{"formula": "trigonal Ge(SeO3)2", "sg": "P-3", "xc": "r²SCAN+rVV10", "volume of the conventional unit cell [Å³]": 118.6, "number of formula units Z": 1}
{"formula": "Be2Cd2ZnTe5", "sg": "R3m", "xc": "HSE06", "unit cell volume (hexagonal axes, Z = 3) [Å³]": 860.0}
{"formula": "monoclinic Sc4AuPSe2", "sg": "P2/m", "xc": "r2SCAN", "volume of the conventional unit cell [Å³]": 162.9, "number of formula units Z": 1, "volume per atom [Å³]": 20.36}
{"formula": "cubic NaBaLaWO6", "sg": "F-43m", "xc": "r2SCAN", "unit cell volume [Å³]": 628.3, "number of atoms in the cell": 40}
{"formula": "triclinic Li4Ti11O24", "sg": "P1", "xc": "r2SCAN", "conventional cell volume [Å³]": 419.6, "number of formula units Z": 1, "volume per atom [Å³]": 10.76}
{"formula": "Lu2Cu(SO4)2(TeO3)2", "sg": "P-1", "xc": "r²SCAN+U", "cell volume V (21 atoms) [Å³]": 295.1}
{"formula": "orthorhombic FeCo6Ga5", "sg": "Cmmm", "xc": "r2SCAN", "cell volume (24 atoms) [Å³]": 279.4}
{"formula": "tetragonal Mg3RhCu2", "sg": "P4/mmm", "xc": "PET-OMAD-S (machine-learned potential)", "unit cell volume (6 atoms) [Å³]": 89.61}
{"formula": "monoclinic RbSbS3", "sg": "P21", "xc": "r2SCAN", "unit-cell volume (10 atoms) [Å³]": 307.4}
{"formula": "monoclinic FeSeF7", "sg": "P21", "xc": "r²SCAN+U+rVV10", "unit cell volume [Å³]": 275.6, "number of atoms in the cell": 18, "volume per atom [Å³]": 15.31}
{"formula": "hexagonal BaPtCu4", "sg": "P-6m2", "xc": "HSE06", "conventional cell volume [Å³]": 106.3, "number of formula units Z": 1, "volume per atom [Å³]": 17.72}
{"formula": "rhombohedral Sb3Te5", "sg": "R-3m", "xc": "r²SCAN+rVV10", "unit cell volume (hexagonal axes, 48 atoms) [Å³]": 1534}
{"formula": "monoclinic Pd3Au4Cu", "sg": "C2/m", "xc": "PET-MAD-S 1.6 (machine-learned potential)", "unit-cell volume (16 atoms) [Å³]": 255.2}
{"formula": "hexagonal Sr3RhN3", "sg": "P63/m", "xc": "CHGNet 0.3.0 (machine-learned potential)", "unit cell volume (Z = 2) [Å³]": 274.3, "volume per atom [Å³]": 19.60}
{"formula": "CoGe2", "sg": "Fm-3m", "xc": "PBEsol", "unit cell volume (12 atoms) [Å³]": 174.6}
{"formula": "cubic Na6CdBr6Cl2", "sg": "Fm-3m", "xc": "r²SCAN+rVV10", "volume of the unit cell (60 atoms) [Å³]": 1547, "volume per atom [Å³]": 25.78}
{"formula": "rhombohedral ordered Cd0.5Hg0.5Se", "sg": "R3m", "xc": "r2SCAN", "volume of the unit cell (hexagonal axes, 12 atoms) [Å³]": 351.6}
{"formula": "hexagonal MoSTe", "sg": "P63mc", "xc": "LDA", "volume of the conventional unit cell (Z = 2) [Å³]": 120.3}
{"formula": "monoclinic MoCrAl2Ge2", "sg": "C2", "xc": "r2SCAN", "unit cell volume (Z = 2) [Å³]": 175.9}
{"formula": "α-Eu2GeS4", "xc": "r2SCAN", "cell volume [Å³]": 343.6, "number of formula units Z": 2}
{"formula": "orthorhombic SrCa2Te3", "sg": "Immm", "xc": "vdW-DF3-opt2", "cell volume V (12 atoms) [Å³]": 397.1}
{"formula": "tetragonal Si2C3", "sg": "I-4m2", "xc": "r2SCAN", "cell volume V [Å³]": 188.3, "number of formula units Z": 4, "volume per atom [Å³]": 9.416}
{"formula": "tetragonal Ca4Cu8SiGeAs6", "sg": "I-42m", "xc": "HSE06", "cell volume (40 atoms) [Å³]": 701.9, "volume per atom [Å³]": 17.55}
{"formula": "monoclinic Ba5Ta2O10", "sg": "C2", "xc": "r2SCAN", "unit cell volume [Å³]": 557.6, "number of formula units Z": 2}